Simulation summary

r²SCAN+rVV10 predicts that MgRbSbS3 (P2_1/m) has a hole mass (along b) of 0.96 m_e, a hole mass (at 3° from [101]) of 3.2 m_e and a hole mass (along [10−1]) of 20 m_e.
r²SCAN+rVV10 gives the (100) surface of Bi4Sb3Te (Pm) (SbTe0.5 (out of SbTe) termination above Bi) a work function of 4.6 eV.
r²SCAN+rVV10 with HSE06 band edges gives the RuAl2(101)/TlAgTe(100) heterojunction a valence offset (film less substrate) of 0.925 eV and a conduction offset (film less substrate) of 0.639 eV.
r²SCAN + SOC predicts that AlCo4S8 (F-43m) has an orbital moments (spins along a, Co) of 0.014 μB.